First-principles data

- HfNbSn (I4/mmm, no. 139): r2SCAN bulk modulus 135 GPa